{"compound": "BaTiP2", "space_group": "R-3m", "method": "PET-MAD-S 1.6 (machine-learned potential)", "bulk modulus [GPa]": 74}
{"compound": "Ca2Ga6Al", "space_group": "P-3m1, #164", "method": "r2SCAN", "bulk modulus [GPa]": 61}